DFT results

We ran DFT (r2SCAN) on rhombohedral HfTa(PO₄)₃ (#161) and found that its average on-site IFC (Hf) is 447 N/m, its average on-site IFC (Ta) is 582 N/m, its average on-site IFC (P) is 1025 N/m and its average on-site IFC (O) is 371 N/m.